PET-OMat-S (machine-learned potential) run on Cd₂STe in #186 finished: unit cell volume = 248.3 Å³, number of formula units Z = 2, volume per atom = 31.04 Å³
PBEsol+D3 run on GaBP₂ in #8 finished: unit cell volume = 368.6 Å³, number of formula units Z = 6
SevenNet-0 (machine-learned potential) run on LaCo₂SbAs in #42 finished: unit cell volume = 382.8 Å³, number of atoms in the cell = 20
r2SCAN meta-GGA run on Cs₂Li₃TlO₄ in #72 finished: unit cell volume = 659.6 Å³, number of atoms in the cell = 40, volume per atom = 16.49 Å³
r²SCAN+rVV10 run on Na₃NbSe₄ in #43 finished: unit cell volume = 6761 Å³, number of atoms in the cell = 256
DFT (PBEsol) run on Zn₃S₂Se in #156 finished: unit cell volume = 242.5 Å³, number of atoms in the cell = 12
r2SCAN meta-GGA run on Fe4Ni5P4 in I4/m finished: unit cell volume = 325.5 Å³, number of atoms in the cell = 26
r²SCAN+D3(BJ) run on MoAs₂ (molybdenum diarsenide) in #36 finished: unit cell volume = 201.6 Å³, number of formula units Z = 4